Simulation summary

formula  space group  functional  remark  volume [Å³/atom]
Ba3CrN3  Cmcm  DFT-r2SCAN  -  21.0
BaAu2SnSb  I-4m2, tetragonal  r²SCAN+rVV10  -  26.4
SrMgSb2  I4/mmm, tetragonal  r²SCAN+rVV10  -  29.6
ZrRhCoAl  F-43m  HISS  not the ground state  15.1